{"formula": "hexagonal Ge3Sc5", "sg": "P6_3/mcm", "xc": "HSE", "volume of the conventional unit cell (Z = 2) [Å³]": 321.3}